First-principles data

Compound & Space group & System & Theory & Result \\
\hline
Ag2ScAlO4 & P2/m & - & r2SCAN meta-GGA & compression modulus 152 GPa \\
rock-salt CdS & Fm-3m & S 2p3/2 core level & HSE06 hybrid DFT & binding energy relative to the valence band maximum 159.77 eV \\
cesium lanthanum indium iodide CsLaIn4I8 & I-4, no. 82 & - & r2SCAN+rVV10 & compression modulus 17 GPa \\
NbV3Ru6 & P21/m & - & r2SCAN meta-GGA & free-carrier plasma frequency 2.63 eV; v_F,rms 2.60 ×10⁵ m/s; λ × ρ_0 22.8 ×10⁻¹⁶ Ω m²; smallest principal plasma frequency 2.15 eV; largest principal value of ω_p 3.14 eV; resistivity–mean free path product along the best axis 16.7 ×10⁻¹⁶ Ω m² \\